Computed values

Formula; Space group; Functional; Entropy at 298.15 K [J/(mol K)]
rhombohedral Ca2NCl (calcium nitride chloride); R-3m; PET-OMAD-S (machine-learned potential); 102.20
OsB2; P63/mmc; PET-OMAD-S (machine-learned potential); 45.27